DFT results

r2SCAN meta-GGA predicts that Ti6Pt5Cu in C2/m has an energy above hull (E_hull) of 37 meV/atom, an atomisation energy per atom of 5.88 eV/atom, an electronic DOS g(EF) of 0.66 per eV per atom, an unrenormalized Sommerfeld coefficient γ0 of 18.6 mJ/(mol K²), a volumetric mass density of 12.07 g/cm3 and a formation energy with SOC of -0.836 eV/atom.
r2SCAN meta-GGA predicts that ZrPdAl in Cmcm has an energy above hull (E_hull) of 51 meV/atom, an atomisation energy per atom of 5.21 eV/atom, an electronic DOS g(EF) of 0.69 per eV per atom, an unrenormalized Sommerfeld coefficient γ0 of 4.89 mJ/(mol K²) and a volumetric mass density of 7.03 g/cm3.
r2SCAN meta-GGA gives SrZn₄Si₃ in P4/mmm an energy above hull (E_hull) of 61 meV/atom, an atomisation energy per atom of 2.90 eV/atom, an electronic DOS g(EF) of 0.24 per eV per atom, an unrenormalized Sommerfeld coefficient γ0 of 4.56 mJ/(mol K²) and a volumetric mass density of 4.98 g/cm3.
r2SCAN, harmonic predicts that NaLi4F5 in C2/m has a ratio of upper to lower edge energy of the lowest-energy phonon gap with the r2SCAN meta-GGA (taken as 1 if gapless) of 1, a r2SCAN ZPE of 56.4 meV/atom, a harmonic vibrational entropy at 298 K from r2SCAN of 198 J/(mol K) and a volumetric heat capacity at 298 K in the harmonic approximation (r2SCAN) of 3.87 MJ/(m³·K).
r2SCAN, harmonic predicts that AuScS₂ in R-3m has a ratio of upper to lower edge energy of the lowest-energy phonon gap with the r2SCAN meta-GGA (taken as 1 if gapless) of 1.08, a r2SCAN ZPE of 37.5 meV/atom and a harmonic vibrational entropy at 298 K from r2SCAN of 134.8 J/(mol K).
r2SCAN meta-GGA gives Ti3NbC2As2 in P3m1 an energy above hull (E_hull) of 11 meV/atom, an atomisation energy per atom of 6.14 eV/atom, an electronic DOS g(EF) of 0.55 per eV per atom, an unrenormalized Sommerfeld coefficient γ0 of 10.32 mJ/(mol K²) and a volumetric mass density of 6.30 g/cm3.
r2SCAN, harmonic, at constant volume predicts that Ca₂PdGe₃ in P6/mmm has a harmonic vibrational heat capacity at 298 K calculated with r2SCAN of 142.2 J/(mol K).
r2SCAN, harmonic, at constant volume predicts that InSiO3 in P-31m has a harmonic vibrational heat capacity at 298 K calculated with r2SCAN of 82.5 J/(mol K).